tetragonal zirconium oxide; MACE-MPA-0 (machine-learned potential); conventional cell volume (Z = 2): 70.57 Å³; volume per atom: 11.76 Å³
NbHgSe3 in No. 1; r²SCAN+rVV10; volume of the unit cell: 1868 Å³; number of atoms in the cell: 75
Sr2AuAl in R3m; PET-OMat-S (machine-learned potential); unit-cell volume (hexagonal axes): 429.1 Å³; number of atoms in the cell: 12
La8As2PNS3 in No. 12; r²SCAN; cell volume: 840.0 Å³; number of atoms in the cell: 30
NiZrGe in No. 186; r²SCAN; unit-cell volume (Z = 2): 95.28 Å³
RuK3Rb2O6 in No. 12; r²SCAN; unit-cell volume: 422.6 Å³; number of formula units Z: 2
SnAuY in No. 186; PET-OMat-S (machine-learned potential); conventional cell volume (Z = 2): 143.2 Å³
BaPbV2O7 in P21; r²SCAN+rVV10; unit cell volume: 676.3 Å³; number of formula units Z: 4
CdAsP in No. 24; r²SCAN+rVV10; unit cell volume: 280.7 Å³; number of atoms in the cell: 12; volume per atom: 23.39 Å³
CaSrTe4 in No. 125; r²SCAN; unit cell volume: 401.2 Å³; number of formula units Z: 2
zinc-blende GaAs in F-43m; PET-OMAD-S (machine-learned potential); volume of the conventional unit cell: 181.7 Å³; number of formula units Z: 4; volume per atom: 22.71 Å³
NiFeSr3O6 in No. 167; PBE+U; unit cell volume (hexagonal axes): 881.1 Å³; number of formula units Z: 6
Au20Te3S7 in P1; HSEsol; unit cell volume (30 atoms): 767.4 Å³
SnVO2 in No. 166; r²SCAN; unit-cell volume (hexagonal axes, 12 atoms): 162.9 Å³
Cs6ZnSnSe6 in Cm; PBE; unit cell volume: 1184 Å³; number of atoms in the cell: 28
Cu3NaSb5 in No. 191; r²SCAN; conventional cell volume: 215.6 Å³; number of atoms in the cell: 9